Simulation summary

AlSiPo in R-3m was studied in r2SCAN+rVV10, where its m<sub>n</sub>* parallel to the (001) plane equals 0.50 mₑ and its m<sub>e</sub>* along c equals 0.57 mₑ.
SrPbHg<sub>2</sub>F<sub>8</sub> in I-4m2, no. 119 was studied in DFT (r2SCAN), where its m<sub>n</sub>* parallel to the (001) plane equals 2.4 mₑ and its m<sub>e</sub>* along c equals 1.8 mₑ.
NaPdAlF<sub>6</sub> in P-31c, no. 163 was studied in DFT (r2SCAN), where its m<sub>n</sub>* parallel to the (001) plane equals 22 mₑ.
Within DFT (r2SCAN), Li2SrCu2N2 in I41/amd is found to have a m<sub>n</sub>* parallel to the (001) plane of 0.20 mₑ.
K<sub>4</sub>CrO<sub>4</sub>(NO<sub>3</sub>)<sub>2</sub> in P2<sub>1</sub>/c, no. 14 was studied in DFT (r2SCAN), where its m<sub>e</sub>* along c equals 26 mₑ and its electron effective mass along [010] equals 44 mₑ.
Cs<sub>3</sub>NbTe<sub>2</sub>S<sub>2</sub> in Fmm2, no. 42 was studied in r2SCAN+rVV10, where its electron effective mass along [010] equals 0.71 mₑ, its electron effective mass along a equals 1.4 mₑ and its m<sub>e</sub>* along c equals 1.9 mₑ.
K<sub>4</sub>Au<sub>2</sub>BiSb in Amm2, no. 38 was studied in r2SCAN+rVV10, where its electron effective mass along a equals 0.17 mₑ, its electron effective mass along [010] equals 0.66 mₑ and its m<sub>e</sub>* along c equals 0.81 mₑ.
CsBa<sub>2</sub>Cr<sub>2</sub>F<sub>11</sub> in I4/mmm, no. 139 was studied in r2SCAN+U, where its m<sub>n</sub>* parallel to the (001) plane equals 8.8 mₑ and its m<sub>e</sub>* along c equals 3.1 mₑ.